DFT results

| crystal | symmetry | system | functional | remark | result |
|---|---|---|---|---|---|
| Cl<sub>2</sub>Hg<sub>3</sub>Se<sub>2</sub> | No. 199 | small hole polaron | r²SCAN+rVV10 | - | trapping energy 0.24 eV; level above valence band 0.97 eV; distortion energy 0.73 eV |
| ordered inverse spinel magnesium gallate | No. 91 | electron trapped by its own lattice distortion | r2SCAN | no self-trapped carrier was found | trapping energy 0.00 eV |
| Mg<sub>2</sub>P<sub>2</sub>Se<sub>6</sub> | No. 148 | electron trapped by its own lattice distortion | r²SCAN+rVV10 | - | trapping energy 0.26 eV; level below conduction band 1.07 eV; distortion energy 0.81 eV |
| MoTe2 | P-6m2 | self-trapped electron | r²SCAN+rVV10 | no self-trapped carrier was found | trapping energy 0.00 eV |
| SrZn2As2 | P-3m1 | self-trapped hole | r2SCAN | no self-trapped carrier was found | trapping energy 0.00 eV |
| Cu<sub>2</sub>O<sub>4</sub>W | No. 2 | small hole polaron | r2SCAN | - | trapping energy 0.15 eV |
| BaLa2ZnS5 | I4/mcm | self-trapped hole | r2SCAN | - | trapping energy 0.05 eV; level above valence band 0.48 eV; distortion energy 0.43 eV; hopping barrier 0.05 eV |
| half-Heusler BiDyNi | - | electron trapped by its own lattice distortion | r2SCAN | no self-trapped carrier was found | trapping energy 0.00 eV |
| K<sub>2</sub>S<sub>2</sub>SeTh | No. 12 | electron trapped by its own lattice distortion | r²SCAN+rVV10 | - | trapping energy 0.09 eV; level below conduction band 0.60 eV; distortion energy 0.51 eV |
| Rh2O3(II)-type indium oxide | - | electron trapped by its own lattice distortion | r2SCAN | no self-trapped carrier was found | trapping energy 0.00 eV |
| InSe<sub>3</sub>Si | No. 12 | small hole polaron | r²SCAN+rVV10 | no self-trapped carrier was found | trapping energy 0.00 eV |
| Mg3ZnO4 | Cmmm | self-trapped hole | r2SCAN | - | trapping energy 0.63 eV; level above valence band 1.51 eV; distortion energy 0.88 eV; hopping barrier 0.20 eV |